{"formula": "beta-K2AgF4", "xc": "r2SCAN meta-GGA", "vibrational entropy (50 K) [J/(mol K)]": 23.8, "vibrational entropy (100 K) [J/(mol K)]": 74.2, "vibrational entropy (200 K) [J/(mol K)]": 161.0, "vibrational entropy (298 K) [J/(mol K)]": 222.6, "vibrational entropy (600 K) [J/(mol K)]": 338.8, "vibrational entropy (1000 K) [J/(mol K)]": 426.3}
{"formula": "Sr6NiIr", "sg": "C2/m", "xc": "r2SCAN+rVV10", "energy above hull [meV/atom]": 89, "cohesive energy [eV/atom]": 3.04, "states at Fermi level [per eV per atom]": 0.53, "unenhanced Sommerfeld coefficient [mJ/(mol K²)]": 9.92, "density [g/cm³]": 3.96, "formation energy with spin-orbit coupling [eV/atom]": -0.006}
{"formula": "LaTiSbO6", "sg": "No. 149", "xc": "r2SCAN, harmonic, at constant volume", "harmonic heat capacity at 298 K by r2SCAN [J/(mol K)]": 170.1}
{"formula": "Ca3Au7Sn2Ge2", "sg": "Imm2", "xc": "r2SCAN meta-GGA", "energy above hull [meV/atom]": 11, "cohesive energy [eV/atom]": 3.72, "states at Fermi level [per eV per atom]": 0.34, "unenhanced Sommerfeld coefficient [mJ/(mol K²)]": 11.3, "density [g/cm³]": 10.57, "formation energy with spin-orbit coupling [eV/atom]": -0.555}